DFT results

According to DFT (PBEsol), MgScPd5Pt (space group I2_12_12_1) has a theoretical VBM–CBM gap of 0.00 eV.
According to hybrid DFT (HSE06), a random alloy of Sr2.25Ca0.75SiO (space group Pnma) has a theoretical VBM–CBM gap of 0.64 eV.
At the hybrid DFT (HSE06) level, GeSeS (space group I2_12_12_1) shows a theoretical VBM–CBM gap of 3.00 eV.
According to DFT (r2SCAN), Bi3ScO6 (space group Ia-3) has a theoretical VBM–CBM gap of 2.53 eV.
At the hybrid DFT (HSE06) level, C28H24N6NiO4S4 (space group P-1) shows a theoretical VBM–CBM gap of 1.74 eV.
According to DFT (PBEsol), RuCo4Ni3 (space group Pmm2) has a theoretical VBM–CBM gap of 0.00 eV.
According to evGW0@r²SCAN, K2NaH2F (space group Cm) ((001) biaxial strain, ε = -2.4%) has a theoretical VBM–CBM gap of 6.70 eV.
At the hybrid DFT (HSE06) level, V2SiO4 (space group Pnma) shows a theoretical VBM–CBM gap of 3.00 eV.
At the revTPSS level, CdPb2ZnO4 (space group Imm2) (under an applied pressure of 7.5 GPa) shows a theoretical VBM–CBM gap of 0.78 eV.
According to hybrid DFT (HSE06), the (11-20) surface of YCuSi (space group P-6m2) (8.1 Å film) has a theoretical VBM–CBM gap of 0.00 eV.
At the DFT (r2SCAN) level, Ca3Mn2Cu2P4 (space group P-3m1) shows a theoretical VBM–CBM gap of 0.00 eV.
According to hybrid DFT (HSE06), Sr3IO6 (space group R-3) has a theoretical VBM–CBM gap of 1.90 eV.
According to DFT (r2SCAN), Bi2ZnS4 (space group C2/m) has a theoretical VBM–CBM gap of 1.66 eV.
According to hybrid DFT (HSE06), the (100) surface of Pt4CuGa (space group C2/m) (slab thickness = 16.5 Å) has a theoretical VBM–CBM gap of 0.00 eV.
At the evGW0@r²SCAN level, C2Br4S2 (space group P2_1/c) (constrained to the C2Cl4S2 lattice) shows a theoretical VBM–CBM gap of 4.30 eV.
In the lab, BaAg2GeS4 (tetragonal, I-42m) shows a band gap of 2.02 eV. According to hybrid DFT (HSE06), BaAg2GeS4 (space group P3_121) has a theoretical VBM–CBM gap of 2.34 eV.